DFT results

With GGA-PBE, we obtain for Na₃RuO₄ (space group No. 13) a mean atomic volume of 12.1 Å³/atom.
With PBE force theorem, Monte Carlo, we obtain for TiFe₃Co₄ (space group No. 229) (transition: Curie) a Curie temperature from the magnetic force theorem of 1258 K.
With GGA-PBE, we obtain for CsFeS₂ (space group No. 71) ((001) in-plane biaxial strain of +1.5%) a calculated minimum vertical band gap of 1.002 eV.
With WC, we obtain for the CdInAlO₄(11-20) surface (space group No. 160) (8.4 Å thin film) an E_vac − E_VBM of 5.84 eV.
Calculations on GeBi2Sb2Te7 (space group P3m1) (+3% biaxial strain in the (0001) plane) with HSE06@PBE (remark: doubtful: the step to a band edge, which was taken from another method's bands, may not hold here) yield a calculated E_g of 0.30 eV.
Calculations on WSbAsO₆ (space group No. 7) with r²SCAN yield a crystallographic density D_x of 6.21 g/cm³, an energy above the convex hull of competing phases of 21 meV per atom and an E_coh of 5.14 eV per atom.
Calculations on TaMoCN (space group No. 156) with GGA-PBEsol (remark: doubtful) yield a directionally averaged bare plasma frequency of 3.506 eV and an unscreened plasma energy in the basal plane of 3.587 eV.
Calculations on the CaZn₂As₂(10-11) surface (space group No. 164) (9.7 Å thin film) with PW91 (remark: doubtful: it includes the strain energy of another functional's geometry) yield a surface energy σ of 0.80 J m-2.
With PET-OMat-S (machine-learned potential), we obtain for hexagonal InGaO₃ (space group No. 194) ([0001] axis strained uniaxially by -1.6%) a lowest zone-center optical phonon frequency (negative if imaginary) of 82.69 cm-1, a mean κ_lat (T = 300 K) of 16.81 W/m·K, a phonon thermal conductivity perpendicular to the c-axis at 300 K of 17.27 W/m·K, a c-axis lattice thermal conductivity at 300 K of 15.91 W/m·K and a lattice thermal conductivity (κ_xx + κ_yy + κ_zz)/3 at 300 K with one isotope per element of 16.88 W/m·K.
Calculations on Ca₂RhOsO₆ (space group No. 14) with r²SCAN yield a crystallographic density D_x of 6.81 g/cm³ and an E_coh of 5.50 eV per atom.
With GGA-PBEsol, we obtain for AuAg₂In (space group No. 156) a lowest zone-center optical phonon frequency (negative if imaginary) of 46.62 cm-1, a ρ_ab (phonon-limited, 300 K) of 6.728 micro-ohm cm, a c-axis ρ_e-ph at 300 K of 5.523 micro-ohm cm, a λ_ep of 0.250 and a mean free path of electrons at 300 K of 21.40 nm.
With r²SCAN, we obtain for Au₂TiIn (space group No. 225) a crystallographic density D_x of 12.82 g/cm³, an energy above the convex hull of competing phases of 79 meV per atom, an E_coh of 3.82 eV per atom and a DOS at the Fermi level of 0.47 per eV per atom.
Calculations on Ba3SbN (space group R3m) with r2SCAN+rVV10 yield a mean atomic volume of 32.8 Å³/atom.
With r2SCAN+D3, we obtain for MgOsZnH₆ (space group No. 216) a formation energy from the elements of -0.20 eV per atom.
Calculations on CsPbAs (space group P63mc) with r2SCAN+rVV10 yield a mean atomic volume of 37.1 Å³/atom.
Calculations on GdScWO₆ (space group No. 13) with r2SCAN+U yield a formation energy from the elements of -3.24 eV per atom.